Calculated properties

## CaUO3 (Pmma, #51)
r²SCAN+U results
energy above hull (E_hull): 87 meV atom⁻¹
density: 6.92 g/cm3
experiment: CaUO3 (perovskite type): density 7.57 g/cm³ (X-ray cell volume)

## PmTeCl (P4/nmm, #129)
r²SCAN+rVV10 results
remark: 4f levels left out
energy above hull (E_hull): 0.0 meV atom⁻¹
density: 6.41 g/cm3
E_form (SOC): -2.195 eV/atom

## Tl3LaNd2Te6 (C2/m, #12)
r²SCAN+rVV10 results
remark: 4f levels left out
energy above hull (E_hull): 0.0 meV atom⁻¹
density: 6.88 g/cm3
E_form (SOC): -1.239 eV/atom

## RbKNaBP2 (C2/m)
r²SCAN+rVV10 results
energy above hull (E_hull): 0.0 meV atom⁻¹
energy of cohesion: 3.24 eV/atom
density: 2.22 g/cm3

## KSrSmBr6 (P-31c, #163)
r²SCAN+rVV10 results
remark: 4f levels left out
energy above hull (E_hull): 52 meV atom⁻¹
density: 3.72 g/cm3

## silicon(IV) fluoride (I-43m, #217)
r²SCAN+rVV10 results
energy above hull (E_hull): 0.0 meV atom⁻¹
energy of cohesion: 5.07 eV/atom
density: 2.40 g/cm3
experiment: density 2.18 g/cm³

## Tl3WBr8 (Cmc2_1, #36)
r²SCAN+U+rVV10 results
energy above hull (E_hull): 72 meV atom⁻¹
density: 6.27 g/cm3

## Mn(OH)Br (C2/m, #12)
r²SCAN+U+rVV10 results
energy above hull (E_hull): 0.0 meV atom⁻¹
density: 4.07 g/cm3

## C16H24MnN6O10S4 (P-1)
r²SCAN+rVV10 results
energy above hull (E_hull): 200 meV atom⁻¹
energy of cohesion: 4.58 eV/atom
density: 1.79 g/cm3

## Ba8Ge2Si (C2/m, #12)
DFT (r2SCAN) results
energy above hull (E_hull): 78 meV atom⁻¹
energy of cohesion: 3.00 eV/atom
density: 4.53 g/cm3

## C6H2Cl4 (P2_1/c, #14)
r²SCAN+rVV10 results
energy above hull (E_hull): 159 meV atom⁻¹
energy of cohesion: 4.80 eV/atom
density: 1.98 g/cm3

## CsFePdF6 (P312, #149)
r²SCAN+U results
energy above hull (E_hull): 43 meV atom⁻¹
density: 3.92 g/cm3
experiment: CsFePdF6 (cubic, Fd-3m): density 4.51 g/cm³ (X-ray)

## C13H22O3 (P21)
r²SCAN+rVV10 results
energy above hull (E_hull): 107 meV atom⁻¹
energy of cohesion: 4.50 eV/atom
density: 1.35 g/cm3

## K3Pr2AcSe6 (C2/m)
r²SCAN+rVV10 results
remark: 4f levels left out
energy above hull (E_hull): 4 meV atom⁻¹
density: 4.76 g/cm3
E_form (SOC): -2.038 eV/atom

## ZnNiF5 (P2_1/c, #14)
r²SCAN+U results
energy above hull (E_hull): 33 meV atom⁻¹
density: 4.58 g/cm3

## C2H6N4S (C2/c, #15)
r²SCAN+rVV10 results
energy above hull (E_hull): 34 meV atom⁻¹
energy of cohesion: 4.20 eV/atom
density: 1.63 g/cm3

## Sr2CrBr6 (P2_1/c, #14)
r²SCAN+U+rVV10 results
energy above hull (E_hull): 0.0 meV atom⁻¹
density: 4.45 g/cm3

## RbKCl6 (P2/m, #10)
r²SCAN+rVV10 results
energy above hull (E_hull): 32 meV atom⁻¹
energy of cohesion: 2.46 eV/atom
density: 2.60 g/cm3

## Rb3RhCl7 (P4/mbm, #127)
r²SCAN+rVV10 results
energy above hull (E_hull): 44 meV atom⁻¹
energy of cohesion: 3.22 eV/atom
density: 3.23 g/cm3

## Na2UCl6 (P42/mnm)
r²SCAN+U results
energy above hull (E_hull): 0.0 meV atom⁻¹
density: 3.19 g/cm3

## Ca2GeSiN4 (I-4)
DFT (r2SCAN) results
energy above hull (E_hull): 16 meV atom⁻¹
energy of cohesion: 5.10 eV/atom
density: 3.92 g/cm3

## C14H22CoN4O12 (P-1)
r²SCAN+rVV10 results
energy above hull (E_hull): 113 meV atom⁻¹
energy of cohesion: 4.74 eV/atom
density: 1.77 g/cm3

## K3Ag3Sb2 (R-3m)
r²SCAN+rVV10 results
energy above hull (E_hull): 0.0 meV atom⁻¹
energy of cohesion: 2.63 eV/atom
density: 4.72 g/cm3
E_form (SOC): -0.397 eV/atom

## Ra2DyCu2CoO7 (Pmmm, #47)
r²SCAN+U results
remark: 4f levels left out
energy above hull (E_hull): 28 meV atom⁻¹
density: 8.33 g/cm3
non-4f contribution to the total magnetic moment: 0.00 μB per formula unit